DFT results

Task: estimate the r²SCAN result for SnTe in R3m.
Answer: magnetic moment 0.00 μB per formula unit

Q: What does HSE give for Mg₃MnScN₄ in P2/c?
A: The total magnetic moment per formula unit is 0.00 μB.

Q: What does r²SCAN give for YFeO3 in R-3c (remark: other calculations of this phase find no net moment)?
A: The total magnetic moment is 4.97 μB per formula unit.

Q: What does GGA-PBEsol give for FePd₇ in I4/mmm?
A: The magnetic moment is 5.32 μB/formula unit.

Q: What does r²SCAN give for Cu₂Sb in I4/mmm?
A: The magnetic moment is 0.00 μB/formula unit.

Task: estimate the r²SCAN+rVV10 result for CaGeSe₂ in Pm.
Answer: magnetic moment 0.00 μB per formula unit

Task: estimate the r²SCAN result for LuZr2Pt2 in P42/mnm.
Answer: total magnetic moment 0.17 μB per formula unit

Q: What does PBE+U give for Gd2Fe15Pt2B3 in R-3m (remark: another spin order may be lower)?
A: The magnetic moment is 16.19 μB/formula unit.

Task: estimate the r²SCAN+rVV10 result for V₃W₃Si₂ in Pmm2.
Answer: total magnetic moment 0.00 μB per formula unit

Task: estimate the r²SCAN+D4 result for Bi₃SbTe₆ in R-3m.
Answer: total magnetic moment per formula unit 0.00 μB

Q: What does HSE give for Li6TeS2 in P-31m?
A: The total spin moment is 0.00 μB/formula unit.

Q: What does r²SCAN+rVV10 give for Ni₂P₂O₇ in P-31m?
A: The net magnetic moment is 0.00 μB per formula unit.

Task: estimate the r²SCAN+rVV10 result for CsNaTe in P4/nmm.
Answer: magnetic moment per formula unit 0.00 μB

Q: What does r²SCAN give for NaCa7 in Fm-3m?
A: The magnetic moment is 0.00 μB per formula unit.

Q: What does r²SCAN+rVV10 give for Ba₇Ag₂Bi in Cmc2₁?
A: The net moment is 0.00 μB/formula unit.

Task: estimate the r²SCAN result for BaPt₅Si in P4/mmm.
Answer: magnetic moment 0.00 μB per formula unit

Task: estimate the r²SCAN result for Sr₃Nb₂O₇ in Cmcm.
Answer: magnetic moment 0.00 μB per formula unit

Q: What does BLYP+U+SOC give for GdGaO3 in Pm-3m (remark: another spin order may be lower)?
A: The total spin moment is 6.94 μB/formula unit.

Q: What does r²SCAN+rVV10 give for Au₄HgPbP₄ in P2₁/m?
A: The magnetic moment is 0.00 μB/formula unit.

Task: estimate the r²SCAN+rVV10 result for SrLaSn2As3 in R3m.
Answer: total spin moment 0.00 μB/formula unit

Q: What does r²SCAN give for CaNi5Sn in Pnma?
A: The magnetic moment per formula unit is 1.45 μB.

Q: What does r²SCAN give for ZnAuF₆ in R-3?
A: The magnetic moment per formula unit is 0.00 μB.

Task: estimate the r²SCAN+U result for RaMn₂O₄ in P2₁/m.
Answer: total magnetic moment 0.00 μB per formula unit

Task: estimate the GGA-PBE result for PrPt₃B in P4mm (remark: 4f moments left out).
Answer: magnetic moment per formula unit 0.00 μB

Q: What does r²SCAN+rVV10 give for Nd₃ThN₄ in Pm-3m (remark: 4f moments left out)?
A: The total magnetic moment per formula unit is 0.00 μB.

Q: What does r²SCAN+U give for NiV11O18 in P1 (remark: the magnetic order is undecided)?
A: The magnetic moment is 19.00 μB per formula unit.

Q: What does r²SCAN give for HfMnCuRh in F-43m (remark: another spin order may be lower)?
A: The total spin moment per formula unit is 4.49 μB.

Q: What does rev-vdW-DF2 give for UAl3 in Pm-3m (remark: in its own antiferromagnetic order)?
A: The net moment is 0.00 μB/formula unit.

Task: estimate the r²SCAN result for Zr₂MnAg in P4/mmm.
Answer: total spin moment 2.05 μB per formula unit

Task: estimate the r²SCAN result for Ti₇Fe₁₆AlSi₈ in Fm-3m.
Answer: net moment per formula unit 0.00 μB

Q: What does GGA-PBEsol give for VRuCoNi in Pmmm (remark: another spin order may be lower)?
A: The net magnetic moment is 0.62 μB/formula unit.

Task: estimate the GGA-PBEsol result for Cs₂NaFeI₆ in P-3m1 (remark: another spin order may be lower).
Answer: net moment per formula unit 4.50 μB